DFT results

Compound & Symmetry & System & Method & Remark & Result \\
\hline
BaZrF6 & R-3 & - & HSE & - & theoretical least direct gap 9.12 eV; theoretical band gap with spin-orbit coupling 8.95 eV \\
bridgmanite (MgSiO3) & Pnma & - & r²SCAN & - & rms displacement at 298 K (Mg, a) 0.065 Å; rms displacement at 298 K (Mg, b) 0.078 Å; rms displacement at 298 K (Mg, c) 0.066 Å; rms displacement at 298 K (Si, a) 0.049 Å; rms displacement at 298 K (Si, b) 0.049 Å; rms displacement at 298 K (Si, c) 0.050 Å \\
V5Pt & C2/m & - & r²SCAN & - & volume 13.4 Å³/atom \\
orthorhombic Nb3B4(001)/orthorhombic FeP2(010) & - & - & r²SCAN+rVV10 with HSE06 band edges & this method failed a lab check: a barrier's change between two metals on one substrate & electron barrier 0.386 eV; hole barrier 1.23 eV \\
C9H7N3O & C2/c & - & r²SCAN+rVV10 & - & volume 9.5 Å³/atom \\
Sc3O3N & P2_1/m & - & r²SCAN & - & gap slope with pressure -3.1 meV/GPa; theoretical gap slope with log volume 0.57 eV; theoretical least direct gap slope with log volume 0.77 eV; hydrostatic bulk modulus 187 GPa \\
La2AsTe & R-3m & - & r²SCAN+rVV10 & - & band centre from the Fermi level (filled shells, As 4p) -2.62 eV; electrons per atom (filled shells, Te 5s) 1.6; band centre from the Fermi level (filled shells, Te 5s) -11.94 eV; electrons per atom (filled shells, Te 5p) 4.4; band centre from the Fermi level (filled shells, Te 5p) -3.66 eV \\
AgMgGaTe3 & Cm & electrons in the conduction band & HSE06+SOC & - & highest power factor over relaxation time (with a coefficient of at least 100 microvolt per K, 300 K) 6.5 ×10¹⁰ W/(m K² s) \\
Hf4ZrN6 & C2/m & - & r²SCAN, with independent particles & - & film's extinction coefficient k at 193 nm 1.28; film's refractive index n at 193 nm 2.66; thickness for an optical density of 3 at 193 nm 80 nm \\
Ca2PdAl12 & P4/nbm & - & r²SCAN & - & colour CIELAB (L*) 83; colour CIELAB (a*) -1; colour CIELAB (b*) -4; colour CIELAB (C*) 4 \\
BaCa2S3 & P-3m1 & - & r²SCAN+rVV10 & - & elastic constant (C11) 97.1 GPa; elastic constant (C12) 30.2 GPa; elastic constant (C13) 37.9 GPa; elastic constant (C33) 99.4 GPa; elastic constant (C44) 44.9 GPa; elastic constant (C14) 11.0 GPa \\
Ca2MgRhO6 & C2/m & - & r²SCAN & - & mean electron mass 0.86 m_e \\
LiBC4O8 & Pnma & - & r²SCAN & - & mean Bader charge (Li) 0.92 e; mean Bader charge (B) 2.42 e; mean Bader charge (C) 1.75 e; mean Bader charge (O) -1.29 e \\
YMoO3 & Pnma & - & r²SCAN+U & - & energy above hull 0.0 meV/atom; density 6.25 g/cm³ \\
Ti2Co2IrPtZn2 & P-4m2 & - & r²SCAN & - & elastic constant (C11) 315 GPa; elastic constant (C12) 89.9 GPa; elastic constant (C13) 169 GPa; elastic constant (C33) 235 GPa; elastic constant (C44) 117 GPa; elastic constant (C66) 36.2 GPa \\
Ba(VO)2(AsO4)2 & Cc & - & HSE & - & sizes of the largest moments within atomic spheres (V) 0.72 μB; sizes of the largest moments within atomic spheres (O) 0.12 μB \\
Ta3MoSe2S6 & Imm2 & - & r²SCAN+rVV10 & - & density 6.93 g/cm³ \\
Y6MgSi2S14 & P3 & - & r²SCAN+U ΔSCF, scaled to measurement & - & estimated energy of Ce³⁺'s lowest 4f-5d absorption 2.62 eV \\
Ti4Al2CO & P-3m1 & - & r²SCAN & - & interband ε2 (3 eV) 12; interband ε2 (5 eV) 13 \\
IrSi3As2 & P1 & at a temperature of 300 K & r²SCAN & - & frequency below which heat is carried in 100 nm grains (50%) 81 cm-1; frequency below which heat is carried in 100 nm grains (90%) 130 cm-1 \\
Fd-3m CoAl2O4(100) on I-42d MgGeAs2(001) & - & - & r²SCAN+rVV10 with HSE06 band edges & - & valence offset (film less substrate) -2.54 eV; conduction offset (film less substrate) 1.04 eV \\
chalcopyrite MgSnP2 & - & valence-band holes & r²SCAN+SOC & - & Seebeck coefficient at 900 K (doping 1e+18 per cm³) 727 μV/K; Seebeck coefficient at 900 K (doping 1e+19 per cm³) 529 μV/K; Seebeck coefficient at 900 K (doping 1e+20 per cm³) 334 μV/K; Seebeck coefficient at 900 K (doping 1e+21 per cm³) 156 μV/K \\
VOF3 & P2_1/c & - & r²SCAN+rVV10 & - & elastic constant (C44) 16.3 GPa; elastic constant (C55) 14.4 GPa; elastic constant (C66) 25.7 GPa; elastic constant (C15) 2.0 GPa; elastic constant (C25) 2.9 GPa; elastic constant (C35) 2.5 GPa \\
La2CoInO6 & P2_1/c & - & r²SCAN+U & without LO-TO splitting & top optical phonon 669 cm-1 \\